Simulation summary

LDA predicts that La3Al4Ge2 (P-62m, hexagonal) has an atomic volume of 22.0 Å^3/atom.

r²SCAN gives SrPd9Ga2 (I41/amd, tetragonal) an atomic volume of 16.7 Å^3/atom.

r²SCAN predicts that FeNiPd4 (C2/m, monoclinic) has a saturation magnetization of 0.76 T and a spin polarization P at the Fermi energy of -68 %.

r2SCAN+U+rVV10 shifted to the HSE06 gap gives NaCaMnCl5 (C2/c) a direct absorption edge (α = 1 μm⁻¹) of 5.86 eV, a theoretical E_onset − Eg of 0.09 eV, a direct absorption edge (α = 10 μm⁻¹) of 6.59 eV, a direct absorption coefficient at 589 nm of 0.00 per μm and a maximum theoretical PV efficiency for a 0.5-micrometer-thick absorber (direct absorption only) of 0.0 %.

HSE predicts that Fr2NaAsO4 (P21/m, monoclinic) has a theoretical minimum direct band gap of 5.09 eV, a bandgap calculated with spin–orbit coupling (SOC) of 5.05 eV and a theoretical smallest direct gap including spin–orbit coupling (SOC) of 5.05 eV.

r²SCAN predicts that ZnCrN2 (I-42d) has a formation energy per atom of -0.41 eV/atom.

r²SCAN predicts that C3H5F6FeN4O3P (P-1, triclinic) has a r2SCAN-calculated gap in the absence of spin-orbit effects of 2.31 eV.

HSE06+SOC gives electron transport in AuInSnS3 (Cmcm, orthorhombic) a Seebeck coefficient α for a doping density of 1e+18/cm³ at 600 K of -626 uV/K, a Seebeck coefficient α for a doping density of 1e+19/cm³ at 600 K of -429 uV/K, a Seebeck coefficient α for a doping density of 1e+20/cm³ at 600 K of -236 uV/K and a Seebeck coefficient α for a doping density of 1e+21/cm³ at 600 K of -82 uV/K.